| compound | symmetry | system | method | longest Br–neighbour distance in the first coordination sphere [Å] | mean transverse normal strain [%] |
|---|---|---|---|---|---|
| Br$_{4}$MnRb$_{2}$ | #69 | uniaxially strained by +2% along [001] | r2SCAN | 2.708 | -0.491 |